Simulation summary

| crystal | symmetry | system | theory | remark | result |
|---|---|---|---|---|---|
| Mg8Zn | I4/mmm | - | r2SCAN | - | Zn 3d partial density of states at the Fermi level per eV per Zn atom 0.005 |
| R-3c Ga2O3(0001) on R-3c RhF3(0001), fit 2 | - | - | r2SCAN+rVV10 | - | work of separation (WoS) 3.13 J m⁻²; shortest distance across the interface 1.91 Å; dipole-induced potential shift at the interface -1.07 eV |
| PtNi₃Hf₄ | Pmm2 | - | r2SCAN | - | ε_1 at 633 nm -1.3; imaginary dielectric function ε_2(633 nm) 18 |
| InAu₃Sb | P6̄m2 | - | r2SCAN | - | average volume per atom 22.3 Å^3/atom |
| LaIrSi | P213 | dilute Ga solute | r2SCAN | it replaces Si | solution enthalpy at the solid solubility limit 0.27 eV; change in volume on solute incorporation 4.0 Å³ per solute atom |
| Sn₆Pt₂SrBa | Amm2 | - | PET-OMAD-S (machine-learned potential) | - | E_f -0.68 eV/atom |
| Pd₁₂VTa₂ | I4/m | - | PBEsol | - | average volume per atom 14.7 Å^3/atom |
| Pt₃RhCo₂ | Cmmm | - | r2SCAN | - | Co 3d partial density of states at the Fermi level per eV per Co atom 0.79; Rh 4d partial density of states at the Fermi level per eV per Rh atom 0.91; Pt 5d partial density of states at the Fermi level per eV per Pt atom 0.37 |
| Cr7Ge | I4/mmm | - | r2SCAN | - | density 6.96 g cm⁻³; formation energy with respect to competing phases 20 meV per atom; E_coh 3.52 eV/atom; DOS(E_F) 0.46 per eV per atom |
| CrBa₂SbO₆ | Fm3̄m | at 300 K | r2SCAN+U | - | ω at 50% κ_ph accumulation 73 1/cm; ω at 90% κ_ph accumulation 213 1/cm |
| UMgNaCl₆ | P3̄1c | - | r2SCAN+U | - | magnitude of the U spin magnetic moment with spin-orbit coupling 2.61 Bohr magnetons; net μ_spin (SOC) 2.90 μB per formula unit |
| EuPb₂I₆ | R3̄m | - | HSE06 | - | computed smallest direct gap 2.21 eV |
| F-43m SiC(100) on I4/mmm Sr2ZnN2(001) | - | - | r2SCAN+rVV10 with HSE06 band edges | - | valence band offset E_v(SiC) − E_v(Sr₂ZnN₂) -1.10 eV; conduction band offset E_c(SiC) − E_c(Sr₂ZnN₂) -0.49 eV |
| ordered Si₀.₅Ge₀.₅ | R3̄m | +1.5% biaxial strain in the (0001) plane | Tersoff (force field) | - | average volume per atom 21.8 Å^3/atom |
| Mg₃LaP₃ | R3̄ | - | r2SCAN shifted to the HSE06 gap | - | computed onset–gap separation (E_onset − E_gap) 0.50 eV; direct optical absorption onset E_onset at 10 μm⁻¹ 2.52 eV; absorption coefficient at 589 nm from direct transitions 0.00 per μm; maximum theoretical PV efficiency for a 0.5-micrometer-thick absorber (direct absorption only) 12.2 % |
| AgAsO₂ | C2 | at 300 K | r2SCAN | - | cubic anharmonic force as a percentage of the harmonic force at classical thermal displacements 18; percent 4-phonon contribution to τ⁻¹ of heat-carrying phonons 22; wave-like tunneling share of κ_L in percent 17 |